Compound; Symmetry; Case; Method; Result
orthorhombic CaSn2Te3; Immm, No. 71; calculated at 300 K; r2SCAN+rVV10; "intragrain lattice thermal conductivity along a for a grain size of 100 nm 1.2 W m-1 K-1; lattice thermal conductivity along the b axis within a single 100 nm grain 2.0 W m-1 K-1; lattice contribution to the thermal conductivity along c within one grain of size 100 nm 0.96 W m-1 K-1"
monoclinic C14H14BrNO4; P21, No. 4; -; r2SCAN+rVV10; computed direct band gap 2.41 eV
rhombohedral Ta2V3Si; R-3m, No. 166; -; DFT (r2SCAN); "real relative permittivity (n² − k²) at 633 nm 6.1; imaginary part of the dielectric constant at a wavelength of 633 nm 28"
monoclinic Ag2MoO2F4; C2/m, No. 12; -; r2SCAN+rVV10; "EFG tensor eigenvalue Vzz for Ag -6.84 ×10²¹ V/m²; EFG asymmetry (Ag) 0.40; EFG tensor eigenvalue Vzz for Mo -40.3 ×10²¹ V/m²; EFG asymmetry (Mo) 0.02; Mo NQCC (absolute value) 21.4 MHz; highest pure quadrupole resonance frequency of molybdenum 6.43 MHz"
tetragonal Na4Ag3Al10Si4; I4/mmm, No. 139; -; DFT (r2SCAN); "crystallographic density Dx 3.20 g/cm3; decomposition energy (negative if stable) 15 meV atom⁻¹; density of states at the Fermi level 0.16 per eV per atom"
C16H12N2NiO5; P-1; -; r2SCAN+rVV10; magnetization M 0.00 μ_B/atom
K2Se5; P212121; -; r2SCAN+rVV10; "shear modulus G 8.7 GPa; modulus of elasticity in tension 22.4 GPa; transverse contraction ratio 0.29; crystallographic density Dx 3.87 g/cm3; bulk modulus −V(∂P/∂V) 17.6 GPa; A^U 0.11"
monoclinic S5I2O18; C2/c, No. 15; -; r2SCAN+rVV10; "ΔE_hull 0.0 meV atom⁻¹; cohesive energy per atom 3.82 eV/atom; crystallographic density Dx 3.32 g/cm3; formation energy with SOC -1.039 eV/atom"